{"compound": "MgCd2ZnO4", "space_group": "Imma", "system": "Li on Zn's site", "method": "HSE", "remark": "further charges may be stable", "ε(0/-1) − Ev [eV]": 0.03, "Ec − ε(0/-1) [eV]": 1.89}